At the DFT-r2SCAN level, In1 Ti1 Zr1 (space group I4mm) (on the lattice of ScZrIn) shows a nearest-neighbor distance averaged over all atoms of 3.051 Å and an average of the 12 shortest interatomic distances from the Ti site of 3.157 Å.
According to DFT-r2SCAN, stannite Cu2ZnGeSe4 (+2% biaxial strain in the (001) plane, other dimensions held) has a nearest-neighbor distance averaged over all atoms of 2.437 Å, a smallest first-neighbour distance of zinc of 2.516 Å and a longest Zn–neighbour distance in the first coordination sphere of 2.516 Å.
According to DFT-PBEsol, a (101) slab of Cu1 Dy1 O1 Se1 (space group P4/nmm) (3.5 Å film) (remark: not the ground state) has a nearest-neighbor distance averaged over all atoms of 2.202 Å, a slab thickness d between the centres of the outermost atoms of 2.559 Å and a minimum nearest-neighbour distance of 2.115 Å.
At the DFT-r2SCAN level, ordered Mg1.5Zn0.5VO4 (space group R-3m) (+2.4% uniaxial strain along [0001], other dimensions held) shows a nearest-neighbor distance averaged over all atoms of 1.903 Å, a smallest first-neighbour distance of zinc of 2.112 Å and a longest Zn–neighbour distance in the first coordination sphere of 2.112 Å.
At the DFT-r2SCAN level, the (001) surface of VP4 (space group C2/c) (10.8 Å film) shows a nearest-neighbor distance averaged over all atoms of 2.214 Å, a slab thickness d between the centres of the outermost atoms of 9.235 Å and a minimum nearest-neighbour distance of 2.183 Å.
At the DFT-r2SCAN level, the (110) surface of Rh5Cu (space group P4/mmm) (7.6 Å film) shows a nearest-neighbor distance averaged over all atoms of 2.593 Å, a slab thickness d between the centres of the outermost atoms of 5.610 Å and a minimum nearest-neighbour distance of 2.576 Å.
At the DFT-r2SCAN level, Ag2 Zr1 (space group I4/mmm) (on the lattice of YAg2) shows a nearest-neighbor distance averaged over all atoms of 3.015 Å and an average of the 10 shortest interatomic distances from the Zr site of 3.059 Å.
At the DFT-PBEsol level, CoZnSi (space group P21/m) (on the lattice of CoAlSi) shows a nearest-neighbor distance averaged over all atoms of 2.298 Å and an average of the 10 shortest interatomic distances from the Zn site of 2.638 Å.
At the DFT-r2SCAN level, ZnSnSeO6 (space group P312) (on the lattice of CdSnSeO6) shows a nearest-neighbor distance averaged over all atoms of 1.913 Å and an average of the 6 shortest interatomic distances from the Zn site of 2.289 Å.
According to DFT-r2SCAN, Au2 Co1 Pd1 Sn4 (space group C2/m) (-2.4% biaxial strain in the (100) plane, other dimensions held) has a nearest-neighbor distance averaged over all atoms of 2.615 Å, a smallest first-neighbour distance of gold of 2.679 Å and a longest Au–neighbour distance in the first coordination sphere of 2.863 Å.
At the DFT-PBEsol level, Ta6CrOsRu4 (space group Immm) (on the lattice of V6CrOsRu4) shows a nearest-neighbor distance averaged over all atoms of 2.519 Å and an average of the 14 shortest interatomic distances from the Ta site of 2.733 Å.
According to r2SCAN+rVV10, Pt1 S1 Se1 (space group P63mc) (on the lattice of HfSSe) has a nearest-neighbor distance averaged over all atoms of 2.460 Å and an average of the 6 shortest interatomic distances from the Pt site of 2.471 Å.
At the DFT-r2SCAN level, the (010) surface of Sc6SbSe5 (space group C2/m) (11.6 Å film) shows a nearest-neighbor distance averaged over all atoms of 2.682 Å, a slab thickness d between the centres of the outermost atoms of 9.997 Å and a minimum nearest-neighbour distance of 2.583 Å.
At the DFT-r2SCAN level, LaNi2Al2 (space group P4/nmm) (on the lattice of LaPd2Al2) shows a nearest-neighbor distance averaged over all atoms of 2.671 Å and a mean radius of the first coordination shell around the nickel site of 2.532 Å.
According to DFT-r2SCAN, Ba2 Ga2 O5 (space group C2/m) (on the lattice of Ba2In2O5) has a nearest-neighbor distance averaged over all atoms of 2.088 Å and an average of the 5 shortest interatomic distances from the Ga site of 2.065 Å.
According to DFT-PBEsol, TlZnSbBr6 (space group P312) (on the lattice of TlCdSbBr6) has a nearest-neighbor distance averaged over all atoms of 2.731 Å and an average of the 6 shortest interatomic distances from the Zn site of 2.631 Å.
At the DFT-r2SCAN level, InSb (space group Pmna) (+3% uniaxial strain along [001], other dimensions held) shows a nearest-neighbor distance averaged over all atoms of 3.035 Å, a smallest first-neighbour distance of antimony of 3.031 Å and a longest Sb–neighbour distance in the first coordination sphere of 3.254 Å.
According to DFT-r2SCAN, a (001) slab of Ca1 Cu2 In1 (space group Pmma) (14.3 Å film) has a nearest-neighbor distance averaged over all atoms of 2.649 Å, a slab thickness d between the centres of the outermost atoms of 11.99 Å and a minimum nearest-neighbour distance of 2.500 Å.
According to DFT-r2SCAN, Ag2 Si1 Te3 (space group Imm2) (+1.5% uniaxial strain along [100], other dimensions held) has a nearest-neighbor distance averaged over all atoms of 2.620 Å, a smallest first-neighbour distance of tellurium of 2.502 Å and a longest Te–neighbour distance in the first coordination sphere of 2.817 Å.
According to DFT-r2SCAN, Al2 As3 Bi2 In3 (space group R3m) (on the lattice of In3Al2As3Sb2) has a nearest-neighbor distance averaged over all atoms of 2.595 Å and an average of the 4 shortest interatomic distances from the Bi site of 2.748 Å.
At the DFT-r2SCAN level, a (10-11) slab of Cu6 Pt1 (space group R-3m) (10.4 Å film) shows a nearest-neighbor distance averaged over all atoms of 2.399 Å, a slab thickness d between the centres of the outermost atoms of 9.436 Å and a minimum nearest-neighbour distance of 2.308 Å.